Calculated properties

## Fr5CuO2Te [P4/mmm], -3% biaxial strain in the (110) plane
DFT (PBEsol) results
frequency of the lowest Γ-point optical mode (negative values denote imaginary frequencies): 23.73 cm⁻¹